First-principles data

Compound	Symmetry	Theory	Energy of formation [eV per atom]
CsLiMg3B8F32	P-3	DFT-r2SCAN	-3.3
V2CrIr9	P4/mmm	DFT-HSE06	-0.5
Ru3Ti4	R-3	DFT-r2SCAN	-0.7
BaB3C2N	Pmma	DFT-r2SCAN	-0.5
C24H19NO5S	P1	r2SCAN+rVV10	-0.1
Ag5Sc	P-62m	DFT-PBEsol	-0.1
Pb3BiP3O12	Cc	LAK	-2.1
Li3PdGa3O8	R-3m	DFT-r2SCAN	-1.8
In5Rh2Ba	Immm	PET-OMAD-S (machine-learned potential)	-0.4
AlCuPt2Y	I-4m2	DFT-r2SCAN	-0.9
W5V2	C2/m	DFT-r2SCAN	-0.1
Au2PdMn2	C2/m	DFT-r2SCAN	-0.4